Within r²SCAN, VCo2Ni (10-11) (space group R-3m, rhombohedral) (2 Ni termination above 2 Co) is found to have a work function of 4.76 eV. Within r²SCAN, the (101) surface of HfFeSi (space group Pnma) (ending in HfSi over Hf) is found to have a work function of 3.86 eV. Within r²SCAN, the (100) surface of EuPt2Si2 (space group I4/mmm) is found to have a work function of 3.90 eV. Sc4TiN5 (101) (space group I4/mmm, tetragonal) (half a plane of Sc termination above N, Sc, N, Sc, N and Sc) was studied in r²SCAN, where its work function equals 2.91 eV. Within HSE, CoNi5Cu4 (110) (space group P4/mmm, tetragonal) (7.0 Å film) (remark: doubtful: the cells may be in different spin or electronic states, so their differences needn't come from the stated change) is found to have a work function of 4.20 eV. SrAlGe (10-10) (space group P-6m2, hexagonal) (half a plane of Sr termination above Ge) was studied in r²SCAN, where its work function equals 2.62 eV. Within r²SCAN, ZrBe2 (10-12) (space group P6/mmm, hexagonal) is found to have a work function of 3.72 eV. Within r²SCAN, the (100) surface of La2MgPd4Al3 (space group P-4m2) (ending in LaPd2Al2 over LaMgPd2Al) is found to have a work function of 3.78 eV.